Computed values

Crystal, Symmetry, Case, Method, Remark, Result
CuMnRh₂O₅ (copper manganese rhodium oxide), "P6̄m2, No. 187", -, r2SCAN+U, -, "energy lowering from the trial's own spin structure to the most stable one found, whether collinear or non-collinear 26.1 meV per magnetic atom; noncollinear stabilization energy with the crystal structure held fixed 19.3 meV per magnetic atom; angle between the nearest non-collinear spins 120 degrees; energy gain of noncollinear order over the lowest collinear state 18.6 meV per magnetic atom; stabilisation energy of non-coplanar magnetic order with respect to the lowest-energy planar or collinear order 0.0 meV per magnetic atom; μ₀M (noncollinearity allowed) 0.00 T"
MgCuGa intermetallic, "P6̄2m, No. 189", -, DFT-r2SCAN, -, E_form -0.2 eV/atom
Sm₂MgO₄ (samarium magnesium oxide), "Pbam, No. 55", -, r2SCANh, 4f moments left out, magnetic moment per atom 0.0 μB/atom
BaSn₂O₃ (barium tin oxide), "C2/c, No. 15", conduction-band electrons, r2SCAN+SOC, -, S at carrier concentration 1e+18 cm⁻³ and T = 900 K -672 μV K⁻¹; S at carrier concentration 1e+19 cm⁻³ and T = 900 K -477 μV K⁻¹; S at carrier concentration 1e+20 cm⁻³ and T = 900 K -278 μV K⁻¹; S at carrier concentration 1e+21 cm⁻³ and T = 900 K -85 μV K⁻¹
CoSb2-type rhodium diphosphide, -, -, DFT-r2SCAN, -, rigidity modulus 119 GPa; modulus of elasticity in tension 293 GPa
luzonite-type InGa3P4, P-43m, P vacancy, DD-RSH-CAM, further charges may be stable, (-/3-) CTL above the VBM 1.85 eV; (-/3-) CTL below the CBM 0.30 eV
Mn₃ScO₆ (manganese scandium oxide), "Ibca, No. 73", -, DFT-r2SCAN, the magnetic order is undecided, magnetic moment per atom 0.0 μB/atom
SrFeGa3, Pm-3m, -, DFT-r2SCAN, -, electric field gradient (EFG) Vzz at strontium nuclei 0.00 ×10²¹ V/m²; electric field gradient (EFG) Vzz at iron nuclei 0.00 ×10²¹ V/m²; electric field gradient (EFG) Vzz at gallium nuclei -15.2 ×10²¹ V/m²; quadrupole asymmetry parameter for gallium 0.00; absolute value of eQV_zz/h at the gallium nucleus 63.0 MHz; highest pure quadrupole resonance frequency of gallium 31.5 MHz
BaAu₂ZnSn intermetallic, "I4̄m2, No. 119", -, DFT-r2SCAN, -, D(EF) with spin-orbit interaction 0.44 per eV per atom
Ti₃PtN (titanium platinum nitride), "Pm3̄m, No. 221", -, DFT-r2SCAN, -, magnetic moment per atom 0.0 μB/atom
CdVO₃ (cadmium vanadium oxide), "Pnma, No. 62", -, r2SCAN+U, -, K/μ 2.76; longitudinal elastic wave velocity (vl) 5.18 km/s; transverse elastic wave velocity vt 2.56 km/s; mean sound speed 2.87 km/s; characteristic Debye temperature Θ 360 K; minimum lattice thermal conductivity κ_min 1.0 W/(m K)
BaGaAsO, P63mc, holes, r2SCAN+SOC, -, S at carrier concentration 1e+18 cm⁻³ and T = 900 K 626 μV K⁻¹; S at carrier concentration 1e+19 cm⁻³ and T = 900 K 432 μV K⁻¹; S at carrier concentration 1e+20 cm⁻³ and T = 900 K 251 μV K⁻¹; S at carrier concentration 1e+21 cm⁻³ and T = 900 K 102 μV K⁻¹